First-principles data

Calculations on an isolated P solute atom in titanium nitride with DFT-r2SCAN yield an enthalpy of solution of P substituting for Ti of 3.49 eV, a solution energy of P on the Ti site at saturation of 3.49 eV, a ΔV per P-for-Ti substitution of -1.9 Å³ and a solute–vacancy binding energy of P substituting for Ti of 0.63 eV.